First-principles data

Within PET-OMat-S (machine-learned potential), La2Ir3CuAl4 (P-4m2) is found to have a bulk modulus K of 113 GPa.
Within r²SCAN+rVV10, Rb₂OsBr₅Cl (I4mm, No. 107) is found to have a hull distance of 0.0 meV/atom, an E_coh of 3.27 eV per atom, a mass density of 4.84 g cm⁻³ and a formation energy with SOC of -1.152 eV per atom.
Fe₂RuGa (P4/mmm, No. 123) was studied in r2SCAN meta-GGA, where its m(Fe) equals 2.97 Bohr magnetons, its m(Ru) equals 0.84 Bohr magnetons and its m(Ga) equals -0.10 Bohr magnetons.
C on Si's site next to O on N's site in beta-Si3N4 (P63/m) was studied in PBE0, where its pairing energy ((C(Si)-O(N))• formed from C(Si)× + O(N)•, isolated defects minus complex) equals 1.78 eV.
In(Sn) in Cu₂ZnSnSSe₃ (P1, No. 1) (1 in every 4 substituted) was studied in HSE06 hybrid DFT, where its computed energy separation between the highest filled and lowest empty states equals 0.000 eV.
Ca7Pd2Ag2 (Imm2) was studied in r2SCAN meta-GGA, where its width of the hyperbolic region equals 0.00 eV and its avg. Im ε_inter for λ from 800 to 2500 nm equals 36.
Within r²SCAN+rVV10, a LiPt₂(0001) slab (P-3m1, No. 164) is found to have an E_vac − E_F of 5.90 eV.
Within r2SCAN meta-GGA, Ca₂Au₃In₆ (P-62m, No. 189) is found to have a width of the hyperbolic region of 0.00 eV and an avg. Im ε_inter for λ from 800 to 2500 nm of 50.
Within HSE06 hybrid DFT, B₂Al₄N₃As₃ (P3m1, No. 156) is found to have an E_form of -0.30 eV per atom.
LuSbO₄ (C2/c, No. 15) was studied in DFT (PBEsol), where its E_form equals -2.39 eV per atom.
Within HSE06+D3, a 2D sheet of AsSeCl (P2₁/m, No. 11) (layer number N = 1) is found to have a cleaving energy of 0.18 J m-2.
Ca₂Bi₃ (Pnna, No. 52) was studied in r²SCAN+rVV10, where its shortest Bi–Bi bond length equals 3.08 Å and its minimum Ca–Bi interatomic distance equals 3.28 Å.
Ti₂FeCo (P4/mmm, No. 123) was studied in r2SCAN meta-GGA, where its imaginary part of the dielectric constant due to interband transitions at 0.5 eV equals 27, its imaginary part of the dielectric constant due to interband transitions at 0.75 eV equals 14, its imaginary part of the dielectric constant due to interband transitions at 1 eV equals 15, its imaginary part of the dielectric constant due to interband transitions at 1.25 eV equals 19, its imaginary part of the dielectric constant due to interband transitions at 1.5 eV equals 23 and its imaginary part of the dielectric constant due to interband transitions at 2 eV equals 24.
Within PBEsol+SOC, CrAu₃ (Pm-3m, No. 221) (remark: not the ground state) is found to have a computed E_g of 0.00 eV.
MgCdGe₂As₄ (I-4, No. 82) was studied in the study of doping limits (r²SCAN+rVV10, against HSE06's band edges), where its CBM energy minus n-type Fermi-level pinning energy equals -0.11 eV and its Fermi-level limit for hole doping, measured upward from the top of the valence band equals 0.06 eV.
RbPdHCl₆ (P-1, No. 2) was studied in r²SCAN+rVV10, where its VB1–VB2 splitting equals 0.26 eV.
Within r2SCAN meta-GGA, CeIr₂Ge₂ (P4/nmm, No. 129) is found to have a 450 nm reflectance of 47 %, a 550 nm reflectance of 52 %, a 633 nm reflectance of 51 % and a 650 nm reflectance of 50 %.
Within r2SCAN meta-GGA, the 119Sn Mössbauer spectrum of ScMgSn2 (I4/mmm) is found to have a chemical isomer shift of tin relative to SnO₂ or CaSnO₃ of 2.09 mm/s, a Mössbauer quadrupole splitting of tin of 1.36 mm/s, a main component V_zz of the EFG tensor at Sn of -16.4 ×10²¹ V/m² and an electric field gradient asymmetry η at the tin nucleus of 0.00.
Within r2SCAN meta-GGA, MoRuRhPt (Pmmm, No. 47) is found to have a V/N of 14.4 Å3/atom.
Within r2SCAN meta-GGA, Mo₂O₃(PO₄)₂ (P2₁/m, No. 11) is found to have an effective hole mass parallel to b of 1.5 m_0, a hole effective mass at 2° from [101] of 6.7 m_0 and a hole effective mass at 13° from [10−1] of 36 m_0.
Within r²SCAN+U, CsFeIrO₆ (P312, No. 149) is found to have a main component V_zz of the EFG tensor at Cs of -3.32 ×10²¹ V/m², an electric field gradient asymmetry η at the cesium nucleus of 0.00, an absolute value of the nuclear quadrupole coupling constant of cesium of 0.275 MHz, a frequency of the uppermost Cs NQR line of 0.059 MHz, a main component V_zz of the EFG tensor at Fe of -0.57 ×10²¹ V/m² and an electric field gradient asymmetry η at the iron nucleus of 0.00.
Within r²SCAN+U, Cu₂MnPaO₆ (P1, No. 1) is found to have a net spin moment of 0.00 μB/atom.
Within BLYP, TaRhCoHg (I-4m2) is found to have a computed E_g of 0.00 eV.
Within r²SCAN+U, CuMgPdF₆ (P4₂nm, No. 102) is found to have an absolute value of the nuclear quadrupole coupling constant of magnesium of 4.72 MHz and a frequency of the uppermost Mg NQR line of 1.28 MHz.
6H-SiC (P6₃mc, No. 186) was studied in G₀W₀@r²SCAN, where its N_v*K* (holes, G_0W_0) equals 2.2, its hole mass m_h at the G_0W_0 level (min. over directions) equals 1.16 m_0, its one-shot GW effective mass of holes in the heaviest direction equals 1.22 m_0, its assured G₀W₀ valence-band complexity factor equals 2.2 and its assured hole DOS mass m_dh from single-shot GW equals 2.02 m_0.
NaCa₈SmTi₁₀Si₁₀O₅₀ (P1, No. 1) was studied in r2SCAN meta-GGA, where its V/N equals 11.5 Å3/atom.
Hf₃InPbB₂N (R3m, No. 160) was studied in r2SCAN meta-GGA, where its mass density equals 11.76 g cm⁻³, its E_coh equals 6.06 eV per atom and its DOS at the Fermi level equals 0.23 per eV per atom.
Within DFT-LDA, YScV₂O₈ (I-4, No. 82) is found to have an average electron effective mass of 2.01 m_0.
C₈H₁₂ClCu (P-1, No. 2) was studied in r²SCAN+rVV10, where its electron DOS mass m_de equals 4.6 m_0, its effective density of states in the conduction band at room temperature equals 2.5e+20 per cm³, its CB1–CB2 separation equals 0.23 eV, its hole eff. mass equals 29 m_0, its valence-band density-of-states effective mass equals 12 m_0 and its valence band effective density of states N_v at room temperature equals 1.1e+21 per cm³.
cubic K₂SiH₆ (Fm-3m, No. 225) was studied in DFT (PBEsol), where its min. optical phonon freq. at Γ (imag. as negative) equals 131.7 1/cm.
Within r2SCAN meta-GGA, Li5PuO5 (C2/m) is found to have a minimum Li–O interatomic distance of 1.92 Å and a minimum Pu–O interatomic distance of 2.07 Å.
Within r²SCAN+rVV10, the orthorhombic BaTiO₃(100)/cubic PbTiO₃(100) interface is found to have an interface separation energy of 2.53 J m-2, a shortest nearest-neighbour distance across the interface of 2.02 Å and an interface dipole Δ of -3.27 eV.